{"compound": "Ca2NiAgC", "space_group": "P4/mmm", "system": "neutral C(Ni) defect, 30-atom supercell, referenced to the pure elements", "method": "optPBE-vdW", "remark": "doubtful: it includes the strain energy of another functional's geometry", "E_f [eV]": 0.34}
{"compound": "CoCN2 (cobalt carbodiimide)", "space_group": "P63/mmc", "system": "neutral N(C) defect, 32-atom supercell, referenced to the pure elements", "method": "hybrid DFT (HSE06)", "remark": "doubtful: it includes the strain energy of another functional's geometry", "E_f [eV]": 1.30}
{"compound": "MnSnIn4S8", "space_group": "R3m", "system": "neutral S interstitial, 28-atom cell, from the pure elements", "method": "hybrid DFT (HSE06)", "remark": "not the ground state; doubtful: it includes the strain energy of another functional's geometry", "E_f [eV]": 1.60}
{"compound": "HfZr2TiO8", "space_group": "C2/m", "system": "neutral V(O) defect (next to 1 Hf, 1 Ti and 1 Zr), 36-atom supercell, referenced to the pure elements", "method": "SevenNet-l3i5 (machine-learned potential)", "E_f [eV]": 5.57}
{"compound": "CaLa3Se4", "space_group": "Pm-3m", "system": "neutral Ca(Se) defect (next to 6 La), 32-atom supercell, referenced to the pure elements", "method": "DFT (r2SCAN)", "E_f [eV]": 7.60}
{"compound": "ScPdCu", "space_group": "Cmcm", "system": "neutral Sc(Cu) defect, 36-atom supercell, referenced to the pure elements", "method": "hybrid DFT (HSE06)", "remark": "doubtful: it includes the strain energy of another functional's geometry", "E_f [eV]": -0.28}
{"compound": "Y2TiPd9", "space_group": "P4/mmm", "system": "neutral Pd(Y) defect, 24-atom supercell, referenced to the pure elements", "method": "DFT (PBEsol)", "E_f [eV]": 3.57}
{"compound": "Y2Rh3Sn5", "space_group": "Cmc21", "system": "neutral V(Y) defect, Y-rich", "method": "DFT (r2SCAN)", "E_f [eV]": 2.99}
{"compound": "Tl10Hg3Cl16", "space_group": "I4/m", "system": "neutral V(Hg) defect, 4d position, fractional coordinates 0, 0.5, 0.25, Hg-rich chemical potential", "method": "r2SCAN+rVV10", "E_f [eV]": 2.89}
{"compound": "Y6As3TeS2", "space_group": "C2/m", "system": "neutral As vacancy (site 2 of 2), 36-atom cell, from the pure elements", "method": "DFT (LDA)", "remark": "doubtful: it includes the strain energy of another functional's geometry", "E_f [eV]": 4.09}
{"compound": "KLa2TaO6", "space_group": "R3", "system": "neutral O vacancy (3-fold site), 30-atom cell, from the pure elements", "method": "MACE-MPA-0 (machine-learned potential)", "remark": "doubtful: the cells may differ in a second way, such as a distortion that only some of them made, so their differences needn't come from the stated change", "E_f [eV]": 5.82}
{"compound": "RbNiInCl6", "space_group": "P312", "system": "neutral In(i) defect, 27-atom supercell, referenced to the pure elements", "method": "DFT (LDA)", "remark": "doubtful: it includes the strain energy of another functional's geometry", "E_f [eV]": 0.24}